Computed values

| Compound | Space group | Functional | Result |
|---|---|---|---|
| ordered Ge0.25Si0.75O2 | Pmmm | LDA | unit cell volume 96.16 Å³; number of atoms in the cell 12 |
| Au2NaClBr2 | P3m1 | r²SCAN | unit cell volume (Z = 1) 141.7 Å³ |
| EuAuAs | P63/mmc | SevenNet-0 (machine-learned potential) | unit cell volume (Z = 2) 145.7 Å³ |
| LiAg7 | Fm-3m | AM05 | unit cell volume (Z = 4) 529.7 Å³; volume per atom 16.55 Å³ |
| Ca3Ga2P4 | C2/c | r²SCAN | unit cell volume (36 atoms) 801.0 Å³; volume per atom 22.25 Å³ |
| Mg3Cu3Bi4 | P-43m | GGA-PBEsol | unit cell volume (Z = 1) 261.3 Å³; volume per atom 26.13 Å³ |
| InTe | R3m | LDA | unit cell volume (hexagonal axes) 410.9 Å³; number of formula units Z 6; volume per atom 34.24 Å³ |
| LaFeAl2O6 | P4/mmm | MACE-MPA-0 (machine-learned potential) | unit cell volume 105.6 Å³; number of formula units Z 1 |
| CsBaSiO3(OH) | P21 | r²SCAN | unit cell volume (Z = 2) 287.2 Å³ |
| Be2C | Fm-3m | GGA-PBEsol | unit cell volume 80.38 Å³; number of formula units Z 4 |
| Mg8Hg3TcTe12 | P1 | r2SCAN+rVV10 | unit cell volume 809.0 Å³; number of atoms in the cell 24 |
| anatase TiO2 | - | rigid-ion Morse (force field) | unit cell volume 137.0 Å³; number of formula units Z 4 |
| Ti2Co12P7 | P-6 | SevenNet-0 (machine-learned potential) | unit cell volume 237.2 Å³; number of formula units Z 1 |
| In3AlGa2N6 | P31m | GFN1-xTB (tight binding) | unit cell volume (12 atoms) 179.1 Å³ |
| C4H2O2SCl2 | C2/c | r2SCAN+rVV10 | unit cell volume 642.4 Å³; number of atoms in the cell 44; volume per atom 14.60 Å³ |
| SrEu3Mg4 | P4/mmm | PET-OMat-S (machine-learned potential) | unit cell volume 265.0 Å³; number of formula units Z 1; volume per atom 33.13 Å³ |
| Ac2Sc2Ge2C | I4/mmm | r²SCAN | unit cell volume 345.0 Å³; number of atoms in the cell 14; volume per atom 24.64 Å³ |
| Sr8Zn4Ta3SbO20F4 | P1 | r2SCAN+rVV10 | unit cell volume 509.2 Å³; number of atoms in the cell 40; volume per atom 12.73 Å³ |
| L21 TaNi2Al | - | LDA | unit cell volume 201.9 Å³; number of atoms in the cell 16 |
| BaSe11O23 | Pm | r2SCAN+rVV10 | unit cell volume 511.7 Å³; number of atoms in the cell 35 |
| Rb2ZrBr6 | I4/m | PET-OMat-S (machine-learned potential) | unit cell volume 676.3 Å³; number of atoms in the cell 18 |
| CaZnSi | P63/mmc | GGA-PBEsol | unit cell volume (6 atoms) 122.2 Å³ |
| alpha-Si3N4 | P31c | GGA-PBEsol | unit cell volume 294.6 Å³; number of atoms in the cell 28 |
| Ga3PAs2 | P3m1 | LDA | unit cell volume 127.5 Å³; number of atoms in the cell 6; volume per atom 21.26 Å³ |
| Ca3GeS4 | Pmmn | HSE | unit cell volume (16 atoms) 363.8 Å³ |
| Mg3SbAs | P63mc | r2SCAN+rVV10 | unit cell volume (Z = 2) 263.4 Å³ |
| Cd5Ag | P-6m2 | r2SCAN+rVV10 | unit cell volume (6 atoms) 119.7 Å³ |
| MoInO2 | R-3m | GGA-PBEsol | unit cell volume (hexagonal axes, 12 atoms) 155.1 Å³; volume per atom 12.92 Å³ |
| Ca3STe2 | P-3m1 | GGA-PBEsol | unit cell volume (Z = 1) 168.4 Å³; volume per atom 28.07 Å³ |
| La2RuSiAs | P4/nmm | r²SCAN | unit cell volume (Z = 2) 255.1 Å³; volume per atom 25.51 Å³ |
| HfMoSi4 | P4/mmm | GGA-PBEsol | unit cell volume (Z = 1) 86.63 Å³ |
| TiCu5 | F-43m | EAM (force field) | unit cell volume (24 atoms) 315.1 Å³; volume per atom 13.13 Å³ |